DFT results

According to r2SCAN, SrLa2Ag2Al7 [No. 166] (remark: metallic, and in good metals electrons carry most of the heat) has a ratio of bulk to shear moduli (K/G) of 1.49, a longitudinal speed of sound of 5.24 km s⁻¹, a sound velocity vT (shear mode) of 3.12 km s⁻¹, an average sound velocity of 3.45 km s⁻¹, a ΘD of 370 K and a minimum lattice thermal conductivity κ_min of 0.83 W m⁻¹ K⁻¹.

At the r2SCAN+rVV10 level, C19H14N2 [P-1] shows a ratio of bulk to shear moduli (K/G) of 3.07, a longitudinal speed of sound of 3.64 km s⁻¹, a sound velocity vT (shear mode) of 1.74 km s⁻¹, an average sound velocity of 1.95 km s⁻¹, a ΘD of 274 K and a minimum lattice thermal conductivity κ_min of 0.88 W m⁻¹ K⁻¹.

According to r2SCAN, Mg3Rh3Ga2B [No. 189] (remark: metallic, and in good metals electrons carry most of the heat) has a ratio of bulk to shear moduli (K/G) of 2.21, a longitudinal speed of sound of 5.45 km s⁻¹, a sound velocity vT (shear mode) of 2.89 km s⁻¹, an average sound velocity of 3.23 km s⁻¹, a ΘD of 398 K and a minimum lattice thermal conductivity κ_min of 1.1 W m⁻¹ K⁻¹.

At the r2SCAN level, LiCaGaN2 [No. 14] shows a ratio of bulk to shear moduli (K/G) of 1.25, a longitudinal speed of sound of 7.61 km s⁻¹, a sound velocity vT (shear mode) of 4.73 km s⁻¹, an average sound velocity of 5.21 km s⁻¹, a ΘD of 684 K and a minimum lattice thermal conductivity κ_min of 1.8 W m⁻¹ K⁻¹.

According to r2SCAN+U, Sr6AlMo3O14 [No. 5] has a ratio of bulk to shear moduli (K/G) of 1.95, a longitudinal speed of sound of 6.67 km s⁻¹, a sound velocity vT (shear mode) of 3.68 km s⁻¹, an average sound velocity of 4.10 km s⁻¹, a ΘD of 516 K and a minimum lattice thermal conductivity κ_min of 1.4 W m⁻¹ K⁻¹.

At the r2SCAN level, Mg3IrIn [P21/m] (remark: metallic, and in good metals electrons carry most of the heat) shows a ratio of bulk to shear moduli (K/G) of 2.81, a longitudinal speed of sound of 4.01 km s⁻¹, a sound velocity vT (shear mode) of 1.97 km s⁻¹, an average sound velocity of 2.22 km s⁻¹, a ΘD of 250 K and a minimum lattice thermal conductivity κ_min of 0.64 W m⁻¹ K⁻¹.

At the r2SCAN level, Sc2AuZn [No. 123] (remark: metallic, and in good metals electrons carry most of the heat) shows a ratio of bulk to shear moduli (K/G) of 1.93, a longitudinal speed of sound of 4.60 km s⁻¹, a sound velocity vT (shear mode) of 2.55 km s⁻¹, an average sound velocity of 2.84 km s⁻¹, a ΘD of 318 K and a minimum lattice thermal conductivity κ_min of 0.76 W m⁻¹ K⁻¹.

According to r2SCAN, ordered Ba1.5Sr3.5Ga2 [No. 12] (remark: metallic, and in good metals electrons carry most of the heat) has a ratio of bulk to shear moduli (K/G) of 2.74, a longitudinal speed of sound of 2.71 km s⁻¹, a sound velocity vT (shear mode) of 1.34 km s⁻¹, an average sound velocity of 1.51 km s⁻¹, a ΘD of 130 K and a minimum lattice thermal conductivity κ_min of 0.25 W m⁻¹ K⁻¹.